* Mg2ZnSe2S (space group Cmc21): r2SCAN conventional cell volume 572.9 Å³, number of formula units Z 4
* AcFePuO6 (space group P312): r2SCAN+U unit cell volume (9 atoms) 135.9 Å³, volume per atom 15.10 Å³
* Cs2PdAuF6 (space group Fm-3m): PBE conventional cell volume (40 atoms) 730.2 Å³
* ScGaZnO4 (space group R3m): PBE cell volume V (hexagonal axes, 21 atoms) 246.4 Å³
* LaAuZnAs2 (space group P3m1): AM05 conventional cell volume 111.3 Å³, number of formula units Z 1, volume per atom 22.25 Å³
* NbZn2Ge (space group I4/mmm): r2SCAN conventional cell volume (Z = 2) 124.5 Å³
* La2ScNbO7 (space group Imma): r2SCAN unit cell volume (44 atoms) 607.6 Å³
* TaWCo9Cu (space group R3m): HSE06 volume of the unit cell (hexagonal axes) 442.8 Å³, number of atoms in the cell 36
* Mo2Se (space group P4/nmm): r2SCAN+rVV10 unit-cell volume 105.1 Å³, number of formula units Z 2
* NbW2C2N (space group P3m1): LDA unit cell volume (Z = 1) 62.00 Å³, volume per atom 10.33 Å³
* InBP2 (space group R3m): PBEsol volume of the unit cell (hexagonal axes, Z = 3) 213.9 Å³
* L12 MnZn3 (space group Pm-3m): OFR2 (remark: not the ground state) cell volume V (4 atoms) 52.93 Å³